We ran Boltzmann equation in the hybrid HSE06 on Cu2GeTe2Se (#44) and found that its share of the lattice thermal conductivity that is tunnelling between modes at 300 K by the Boltzmann equation in HSE06 is 1.62 % and its mean width of the phonons, as a share of their frequency, in HSE06 at 300 K is 1.8 %.
When KLaTe2 (#166) is calculated with Boltzmann equation in the hybrid HSE06, the share of the lattice thermal conductivity that is tunnelling between modes at 300 K by the Boltzmann equation in HSE06 is 3.26 %, the ratio of the best direction's lattice thermal conductivity to the worst's at 300 K by the Boltzmann equation in HSE06 is 2.36, the lattice thermal conductivity in its worst direction at 300 K by the Boltzmann equation in HSE06 is 1.21 W/(m K), the mean width of the phonons, as a share of their frequency, at 300 K by the Boltzmann equation in HSE06 is 1.77 % and the mean lattice thermal conductivity in HSE06 at 300 K is 2.3 W/(m K).
We ran Boltzmann equation in the hybrid HSE06 on ZrRhSb (#216) and found that its share of the lattice thermal conductivity that is tunnelling between modes at 300 K by the Boltzmann equation in HSE06 is 0.26 %, its ratio of the best direction's lattice thermal conductivity to the worst's at 300 K by the Boltzmann equation in HSE06 is 1.00, its lattice thermal conductivity in its worst direction at 300 K by the Boltzmann equation in HSE06 is 22.26 W/(m K), its mean width of the phonons, as a share of their frequency, at 300 K by the Boltzmann equation in HSE06 is 0.29 % and its mean lattice thermal conductivity in HSE06 at 300 K is 22.26 W/(m K).
We ran Boltzmann equation in the hybrid HSE06 on Y4Zr3O12 (P-1) and found that its share of the lattice thermal conductivity that is tunnelling between modes at 300 K by the Boltzmann equation in HSE06 is 9.50 %, its ratio of the lattice thermal conductivity in HSE06 at 300 K in the best direction to that in the worst is 1.34, its lattice thermal conductivity in HSE06 at 300 K in the worst direction is 5.34 W/(m K), its mean width of the phonons, as a share of their frequency, in HSE06 at 300 K is 2.2 % and its mean lattice thermal conductivity at 300 K by the Boltzmann equation in HSE06 is 6.21 W/(m K).